Simulation summary

When Al₃Ru₄Ge₃ (Cmmm) is calculated with PBEsol+DMFT, the electronic specific heat coefficient is 22.54 mJ/(mol K²).
When NiCaSi₂ (Cmcm) is calculated with PBEsol+DMFT, the electronic specific heat coefficient is 3.852 mJ/(mol K²).
When Al₃CuCo (R3m) is calculated with PBEsol+DMFT, the electronic specific heat coefficient is 10.915 mJ/(mol K²).
We ran PBEsol+DMFT on Co₆FeMn (Pmmm) and found that its electronic specific heat coefficient is 77.152 mJ/(mol K²).
When V₂Mo₂C₃ (R3m) (at 16 GPa) is calculated with PBEsol+DMFT, the electronic specific heat coefficient is 10.703 mJ/(mol K²).
When Ni₅PtCo(112̄0) surface (R3m) (slab thickness = 3.8 Å) is calculated with PBEsol+DMFT, the electronic specific heat coefficient is 269.43 mJ/(mol K²).
We ran PBEsol+DMFT on ordered CoSi₀.₅Ge₁.₅ (Pn3̄m) and found that its electronic specific heat coefficient is 2.145 mJ/(mol K²).
When HfTiFe2Ir2Ga2 (P-4m2) is calculated with PBEsol+DMFT, the electronic specific heat coefficient is 2.624 mJ/(mol K²).
When D019 GaFe₃ (-1.6% equibiaxial strain in (101̄0)) is calculated with PBEsol+DMFT, the electronic specific heat coefficient is 87.92 mJ/(mol K²).
When CoRh₄ (I4/mmm) is calculated with PBEsol+DMFT, the electronic specific heat coefficient is 33.085 mJ/(mol K²).
We ran PBEsol+DMFT on Y5CoHg4 (P4/mmm) and found that its electronic specific heat coefficient is 30.07 mJ/(mol K²).
When the (001) surface of HfCoAl2 (Cmcm) (6.6 Å film) is calculated with PBEsol+DMFT, the electronic specific heat coefficient is 8.728 mJ/(mol K²).
When NiZr₂SbP (P6₃/mmc) is calculated with PBEsol+DMFT, the electronic specific heat coefficient is 7.325 mJ/(mol K²).
We ran PBEsol+DMFT on molybdenum (Mo) and found that its electronic specific heat coefficient is 1.521 mJ/(mol K²). Experiment gives it a Sommerfeld coefficient of 1.75 mJ/(mol K²) (enriched isotope Mo-96, ac calorimetry).
We ran PBEsol+DMFT on AuCuV₆ (Pm3̄) and found that its electronic specific heat coefficient is 69.264 mJ/(mol K²).
We ran PBEsol+DMFT on Ir₂VTa (I4/mmm) and found that its electronic specific heat coefficient is 11.892 mJ/(mol K²).
We ran PBEsol+DMFT on Co8Al3C (P422) (on the lattice of W8Al3C) and found that its electronic specific heat coefficient is 270.0 mJ/(mol K²).
We ran PBEsol+DMFT on the (10-10) surface of Ag2V3S6Te (P-62m) (4.7 Å film) and found that its electronic specific heat coefficient is 26.71 mJ/(mol K²).
When InMoO₂ (R3̄m) is calculated with PBEsol+DMFT, the electronic specific heat coefficient is 4.904 mJ/(mol K²).
When Fe₃B₂ (P4/mbm) (at 1.5 GPa) is calculated with PBEsol+DMFT, the electronic specific heat coefficient is 80.95 mJ/(mol K²).
When CrW₂ (I4/mmm) is calculated with PBEsol+DMFT, the electronic specific heat coefficient is 4.275 mJ/(mol K²).
When Co₄Ir₃ (R3m) (under uniaxial strain of +1% in the [11̄00] direction) is calculated with PBEsol+DMFT, the electronic specific heat coefficient is 73.64 mJ/(mol K²).
We ran PBEsol+DMFT on NbTaPtTe₆ (Cm) and found that its electronic specific heat coefficient is 5.121 mJ/(mol K²).
When Al₂MoTa₃C₂ (P3m1) is calculated with PBEsol+DMFT, the electronic specific heat coefficient is 5.992 mJ/(mol K²).